Task: estimate the PBEsol+DMFT result for InCo4Sc5 (space group P4/mmm).
Answer: Sommerfeld coefficient γ 27.32 mJ/(mol K²)

Task: estimate the PBEsol+DMFT result for Rh3Pt (space group Pm-3m).
Answer: Sommerfeld coefficient γ 16.480 mJ/(mol K²)

Task: estimate the r2SCAN, quasi-harmonic to first order, at constant pressure, with the electrons' part, if any result for Pd5Ru7As36 (space group P-3).
Answer: r2SCAN isobaric heat capacity at 300 K 1128 J/(mol K)

Task: estimate the a learned potential, harmonic, at constant volume, without any electrons' part, on a structure that the potential relaxed and DFT didn't result for Lu5SbTe5 (space group C2/m).
Answer: harmonic heat capacity at 298 K by a learned potential 267 J/(mol K)

Q: What does PET-MAD, harmonic, on a structure that the potential relaxed and DFT didn't give for Ta2MgO5 (space group Cmc21)?
A: The ω_upper/ω_lower of the lowest phonon gap (MLIP, 1 if none) is 1.1, the ZPE (MLIP) is 69.6 meV atom⁻¹ and the MLIP vibrational entropy S_vib at 298 K is 142.4 J/(mol K).

Q: What does DFT (r2SCAN) give for Zn12AgPd3 (space group P4/mmm)?
A: The distance to the convex hull is 30 meV atom⁻¹, the atomisation energy per atom is 2.32 eV/atom, the DOS(E_F) is 0.28 per eV per atom, the unrenormalized Sommerfeld coefficient γ_0 is 10.4 mJ/(mol K²) and the mass density is 8.93 g cm⁻³.

Task: estimate the DFT (r2SCAN) result for Bi2CuPd9 (space group P4/mmm).
Answer: distance to the convex hull 18 meV atom⁻¹, atomisation energy per atom 3.96 eV/atom, DOS(E_F) 0.68 per eV per atom, unrenormalized Sommerfeld coefficient γ_0 19.2 mJ/(mol K²), mass density 12.3 g cm⁻³ and heat of formation with spin-orbit effects included -0.143 eV/atom

Q: What does DFT (r2SCAN) give for VPd5Pt5 (space group P1)?
A: The distance to the convex hull is 45 meV atom⁻¹, the atomisation energy per atom is 5.05 eV/atom, the DOS(E_F) is 1.02 per eV per atom, the unrenormalized Sommerfeld coefficient γ_0 is 26.3 mJ/(mol K²), the mass density is 15.8 g cm⁻³ and the heat of formation with spin-orbit effects included is -0.181 eV/atom.

Task: estimate the r2SCAN+rVV10 result for ScTe (space group P-6m2).
Answer: distance to the convex hull 57 meV atom⁻¹, atomisation energy per atom 4.66 eV/atom, DOS(E_F) 0.32 per eV per atom, unrenormalized Sommerfeld coefficient γ_0 1.52 mJ/(mol K²), mass density 5.66 g cm⁻³ and heat of formation with spin-orbit effects included -1.297 eV/atom
When ScTe (hexagonal, P63/mmc) is measured, the density is 5.65 g/cm³ (298 K).

Q: What does a learned potential, harmonic, at constant volume, without any electrons' part, on a structure that the potential relaxed and DFT didn't give for Co5Ge2B (space group I4/mcm)?
A: The harmonic heat capacity at 298 K by a learned potential is 177.6 J/(mol K).

Q: What does PBEsol+DMFT give for Cu3Co2 (space group C2/m)?
A: The Sommerfeld coefficient γ is 57.80 mJ/(mol K²).

Q: What does DFT (r2SCAN) give for Ag2Zr (space group Cmcm)?
A: The distance to the convex hull is 27 meV atom⁻¹, the atomisation energy per atom is 3.86 eV/atom, the DOS(E_F) is 0.29 per eV per atom, the unrenormalized Sommerfeld coefficient γ_0 is 2.01 mJ/(mol K²) and the mass density is 9.03 g cm⁻³.

Task: estimate the PBEsol+DMFT result for V2Sc (space group P6/mmm) (+3% (0001) biaxial strain).
Answer: Sommerfeld coefficient γ 9.498 mJ/(mol K²)

Task: estimate the DFT (r2SCAN) result for Be2CaN2 (space group I4/mcm).
Answer: lowest zone-center optical phonon frequency (negative if imaginary) 149.2 cm^-1, mean coefficient of linear thermal expansion at T = 300 K 10.01 10⁻⁶/K, α_⊥c(300 K) 2.081 10⁻⁶/K, c-axis coefficient of thermal expansion (CTE) at 300 K 25.86 10⁻⁶/K, mode-averaged Grüneisen parameter at T = 300 K 1.240 and C_p at 300 K 77.10 J/(mol K)

Q: What does DFT (r2SCAN) give for 3R-GaAgO2?
A: The lattice vibrational entropy at 50 K is 7.6 J/(mol K), the lattice vibrational entropy at 100 K is 24.8 J/(mol K), the lattice vibrational entropy at 200 K is 59.2 J/(mol K), the lattice vibrational entropy at 298 K is 88.0 J/(mol K), the lattice vibrational entropy at 600 K is 149.2 J/(mol K) and the lattice vibrational entropy at 1000 K is 198.0 J/(mol K).

Q: What does r2SCAN+rVV10 give for SnNa8Sb4 (space group Fd-3m)?
A: The molar heat capacity at constant volume at 50 K is 144 J/(mol K), the molar heat capacity at constant volume at 100 K is 251 J/(mol K), the molar heat capacity at constant volume at 200 K is 303 J/(mol K), the molar heat capacity at constant volume at 298 K is 315 J/(mol K), the molar heat capacity at constant volume at 600 K is 321 J/(mol K) and the molar heat capacity at constant volume at 1000 K is 324 J/(mol K).

Task: estimate the DFT (r2SCAN) result for Pt3Se2 (space group R32).
Answer: distance to the convex hull 242 meV atom⁻¹, atomisation energy per atom 4.51 eV/atom, DOS(E_F) 0.42 per eV per atom, unrenormalized Sommerfeld coefficient γ_0 4.95 mJ/(mol K²), mass density 13.11 g cm⁻³ and heat of formation with spin-orbit effects included -0.053 eV/atom

Q: What does DFT (r2SCAN) give for Mg2Ba13 (space group P-1)?
A: The distance to the convex hull is 21 meV atom⁻¹, the atomisation energy per atom is 1.99 eV/atom, the DOS(E_F) is 0.83 per eV per atom, the unrenormalized Sommerfeld coefficient γ_0 is 29.4 mJ/(mol K²) and the mass density is 3.34 g cm⁻³.

Task: estimate the r2SCAN+rVV10 result for Sn2NpNa3Se6 (space group C2/m).
Answer: atomisation energy per atom 3.74 eV/atom, DOS(E_F) 0.32 per eV per atom, unrenormalized Sommerfeld coefficient γ_0 9.0 mJ/(mol K²), mass density 5.48 g cm⁻³ and heat of formation with spin-orbit effects included -1.109 eV/atom

Task: estimate the r2SCAN+rVV10 result for Y6Bi2TeSe3 (space group C2/m).
Answer: distance to the convex hull 32 meV atom⁻¹, atomisation energy per atom 5.13 eV/atom, DOS(E_F) 0.36 per eV per atom, unrenormalized Sommerfeld coefficient γ_0 10.2 mJ/(mol K²), mass density 6.77 g cm⁻³ and heat of formation with spin-orbit effects included -1.638 eV/atom

Task: estimate the DFT (r2SCAN) result for layered perovskite MgRb2F4.
Answer: molar heat capacity at constant volume at 50 K 39.9 J/(mol K), molar heat capacity at constant volume at 100 K 89.6 J/(mol K), molar heat capacity at constant volume at 200 K 138.6 J/(mol K), molar heat capacity at constant volume at 298 K 156.1 J/(mol K), molar heat capacity at constant volume at 600 K 169.4 J/(mol K) and molar heat capacity at constant volume at 1000 K 172.9 J/(mol K)

Task: estimate the r2SCAN+rVV10 result for Ge4SbTe5 (space group Immm).
Answer: distance to the convex hull 96 meV atom⁻¹, atomisation energy per atom 3.14 eV/atom, DOS(E_F) 0.41 per eV per atom, unrenormalized Sommerfeld coefficient γ_0 9.6 mJ/(mol K²), mass density 6.46 g cm⁻³ and heat of formation with spin-orbit effects included 0.020 eV/atom

Q: What does DFT (r2SCAN) give for Ga2Sc2Te (space group R-3m)?
A: The distance to the convex hull is 3 meV atom⁻¹, the atomisation energy per atom is 4.14 eV/atom, the DOS(E_F) is 0.16 per eV per atom, the unrenormalized Sommerfeld coefficient γ_0 is 1.90 mJ/(mol K²), the mass density is 5.55 g cm⁻³ and the heat of formation with spin-orbit effects included is -0.932 eV/atom.

Q: What does r2SCAN+rVV10 give for amorphous Zr37La36Hf27 oxide (remark: a learned potential made the glass)?
A: The vibrational entropy at 300 K is 2.65 k_B per atom and the zero-point vibrational energy is 61.1 meV atom⁻¹.

Task: estimate the DFT (r2SCAN) result for In2Ga (space group C2/m).
Answer: atomisation energy per atom 2.48 eV/atom, DOS(E_F) 0.38 per eV per atom, unrenormalized Sommerfeld coefficient γ_0 2.67 mJ/(mol K²) and mass density 6.96 g cm⁻³

Q: What does PBEsol+DMFT give for VNbSe4 (space group R3m) (2/2 SL)?
A: The Sommerfeld coefficient γ is 20.418 mJ/(mol K²).

Task: estimate the PBEsol+DMFT result for PdPtSe3S (space group C2/m) (P-1-type order, 46% pairs of dissimilar atoms).
Answer: Sommerfeld coefficient γ 3.618 mJ/(mol K²)

Task: estimate the r2SCAN+rVV10 result for MnPSe3 (space group C2/m).
Answer: molar heat capacity at constant volume at 50 K 42.0 J/(mol K), molar heat capacity at constant volume at 100 K 78.5 J/(mol K), molar heat capacity at constant volume at 200 K 104.5 J/(mol K), molar heat capacity at constant volume at 298 K 114.0 J/(mol K), molar heat capacity at constant volume at 600 K 121.5 J/(mol K) and molar heat capacity at constant volume at 1000 K 123.5 J/(mol K)

Task: estimate the DFT (r2SCAN) result for Ni3La (space group R-3m).
Answer: distance to the convex hull 23 meV atom⁻¹, atomisation energy per atom 4.71 eV/atom, DOS(E_F) 0.87 per eV per atom, unrenormalized Sommerfeld coefficient γ_0 8.16 mJ/(mol K²) and mass density 7.64 g cm⁻³

Task: estimate the DFT (r2SCAN) result for Ti5CoSe10 (space group P-1).
Answer: distance to the convex hull 2 meV atom⁻¹, atomisation energy per atom 4.55 eV/atom, DOS(E_F) 0.38 per eV per atom, unrenormalized Sommerfeld coefficient γ_0 14.4 mJ/(mol K²) and mass density 5.42 g cm⁻³

Task: estimate the DFT (r2SCAN) result for Zn2Rh5Ti (space group I4/mmm).
Answer: distance to the convex hull 39 meV atom⁻¹, atomisation energy per atom 4.89 eV/atom, DOS(E_F) 0.47 per eV per atom, unrenormalized Sommerfeld coefficient γ_0 8.80 mJ/(mol K²) and mass density 10.52 g cm⁻³

Q: What does DFT (r2SCAN) give for CuPt4Mg3 (space group P4/mmm)?
A: The distance to the convex hull is 10 meV atom⁻¹, the atomisation energy per atom is 4.71 eV/atom, the DOS(E_F) is 0.24 per eV per atom, the unrenormalized Sommerfeld coefficient γ_0 is 4.56 mJ/(mol K²), the mass density is 12.78 g cm⁻³ and the heat of formation with spin-orbit effects included is -0.704 eV/atom.